Within DFT-r2SCAN, TaMn7Ni8As8 (Pmm2) is found to have a calculated band gap of 0.00 eV.